First-principles data

Crystal & Symmetry & Theory & Share of the equilibrium shape on {001} [%] \\
\hline
CeScSi & I4/mmm & r2SCAN+rVV10 & 20.6 \\